{"formula": "La4AsPSe2", "sg": "P2/m", "xc": "r2SCAN+rVV10", "average Bader volume of La [Å^3]": 23.0, "average Bader volume of As [Å^3]": 34.2, "average Bader volume of P [Å^3]": 32.6, "average Bader volume of Se [Å^3]": 33.8}
{"formula": "Hf3Ag2In3", "sg": "Immm", "xc": "r2SCAN meta-GGA", "average Bader volume of Hf [Å^3]": 17.8, "average Bader volume of Ag [Å^3]": 20.3, "average Bader volume of In [Å^3]": 22.6}
{"formula": "Pd3Tl2Se2", "sg": "R-3m", "xc": "r2SCAN meta-GGA", "average Bader volume of Pd [Å^3]": 17.7, "average Bader volume of Tl [Å^3]": 23.6, "average Bader volume of Se [Å^3]": 24.3}
{"formula": "SrSc2S3", "sg": "P-3m1", "xc": "r2SCAN meta-GGA", "average Bader volume of Sr [Å^3]": 17.8, "average Bader volume of Sc [Å^3]": 11.1, "average Bader volume of S [Å^3]": 27.4}
{"formula": "PdTeS", "sg": "P3m1", "xc": "r2SCAN+rVV10", "average Bader volume of Pd [Å^3]": 16.5, "average Bader volume of Te [Å^3]": 24.4, "average Bader volume of S [Å^3]": 20.3}
{"formula": "Sc2HfS5", "sg": "Cmcm", "xc": "r2SCAN meta-GGA", "average Bader volume of Sc [Å^3]": 10.2, "average Bader volume of Hf [Å^3]": 12.7, "average Bader volume of S [Å^3]": 30.6}
{"formula": "V3Mn4Al", "sg": "Pmmm", "xc": "r2SCAN meta-GGA", "average Bader volume of V [Å^3]": 11.9, "average Bader volume of Mn [Å^3]": 15.3, "average Bader volume of Al [Å^3]": 11.6}
{"formula": "CaPtP", "sg": "I4_1md", "xc": "r2SCAN meta-GGA", "average Bader volume of Ca [Å^3]": 12.9, "average Bader volume of Pt [Å^3]": 25.2, "average Bader volume of P [Å^3]": 20.8}
{"formula": "La6CuIn5", "sg": "Cmmm", "xc": "r2SCAN meta-GGA", "average Bader volume of La [Å^3]": 26.2, "average Bader volume of Cu [Å^3]": 26.9, "average Bader volume of In [Å^3]": 35.6}
{"formula": "TlAgMn2Br8", "sg": "P-3", "xc": "r2SCAN+U+rVV10", "average Bader volume of Tl [Å^3]": 34.1, "average Bader volume of Ag [Å^3]": 16.6, "average Bader volume of Mn [Å^3]": 14.3, "average Bader volume of Br [Å^3]": 34.3}
{"formula": "CaMg7", "sg": "P-6m2", "xc": "r2SCAN meta-GGA", "average Bader volume of Ca [Å^3]": 16.4, "average Bader volume of Mg [Å^3]": 26.0}
{"formula": "MnAu4Zn", "sg": "C2/m", "xc": "r2SCAN meta-GGA", "average Bader volume of Mn [Å^3]": 10.7, "average Bader volume of Au [Å^3]": 19.3, "average Bader volume of Zn [Å^3]": 11.3}
{"formula": "ordered Hg0.5Cd0.5Te", "sg": "Cm", "xc": "r2SCAN+rVV10", "average Bader volume of Hg [Å^3]": 29.7, "average Bader volume of Cd [Å^3]": 24.6, "average Bader volume of Te [Å^3]": 42.1}
{"formula": "CaLa2Ag9", "sg": "R-3m", "xc": "r2SCAN meta-GGA", "average Bader volume of Ca [Å^3]": 15.8, "average Bader volume of La [Å^3]": 24.1, "average Bader volume of Ag [Å^3]": 22.0}
{"formula": "CsIO3", "sg": "Pmn2_1", "xc": "r2SCAN meta-GGA", "average Bader volume of Cs [Å^3]": 34.3, "average Bader volume of I [Å^3]": 17.1, "average Bader volume of O [Å^3]": 17.2}
{"formula": "NbS2", "sg": "R-3m", "xc": "r2SCAN+rVV10", "average Bader volume of Nb [Å^3]": 12.1, "average Bader volume of S [Å^3]": 23.9}
{"formula": "Mg2Ga6Sn", "sg": "Imm2", "xc": "r2SCAN meta-GGA", "average Bader volume of Mg [Å^3]": 6.7, "average Bader volume of Ga [Å^3]": 23.3, "average Bader volume of Sn [Å^3]": 26.6}
{"formula": "MnMo2Cl10", "sg": "P-1", "xc": "r2SCAN+U+rVV10", "average Bader volume of Mn [Å^3]": 10.4, "average Bader volume of Mo [Å^3]": 12.8, "average Bader volume of Cl [Å^3]": 28.3}
{"formula": "ScCu2Ga2", "sg": "P4/nmm", "xc": "r2SCAN meta-GGA", "average Bader volume of Sc [Å^3]": 12.2, "average Bader volume of Cu [Å^3]": 16.0, "average Bader volume of Ga [Å^3]": 16.9}
{"formula": "Ca6Rh2Pt", "sg": "Immm", "xc": "r2SCAN meta-GGA", "average Bader volume of Ca [Å^3]": 17.3, "average Bader volume of Rh [Å^3]": 41.2, "average Bader volume of Pt [Å^3]": 49.4}
{"formula": "ScTiCoRu", "sg": "P4mm", "xc": "r2SCAN meta-GGA", "average Bader volume of Sc [Å^3]": 10.2, "average Bader volume of Ti [Å^3]": 9.7, "average Bader volume of Co [Å^3]": 18.3, "average Bader volume of Ru [Å^3]": 21.4}
{"formula": "RbHgTe", "sg": "Imm2", "xc": "r2SCAN+rVV10", "average Bader volume of Rb [Å^3]": 28.4, "average Bader volume of Hg [Å^3]": 29.7, "average Bader volume of Te [Å^3]": 46.1}
{"formula": "V4O5F7", "sg": "P1", "xc": "r2SCAN+U", "average Bader volume of V [Å^3]": 7.0, "average Bader volume of O [Å^3]": 14.8, "average Bader volume of F [Å^3]": 13.5}
{"formula": "CaAu2", "sg": "Imma", "xc": "r2SCAN meta-GGA", "average Bader volume of Ca [Å^3]": 13.9, "average Bader volume of Au [Å^3]": 26.6}